First-principles data

crystal  symmetry  theory  longitudinal sound speed of a polycrystal [km/s]  shear sound speed of a polycrystal [km/s]  Debye temperature from the elastic constants [K]
At4RaSr  Pm, No. 6  r²SCAN+rVV10, from the elastic constants  2.00  1.03  93
Li2O4U  C2/m, No. 12  r²SCAN, from the elastic constants  4.42  2.53  337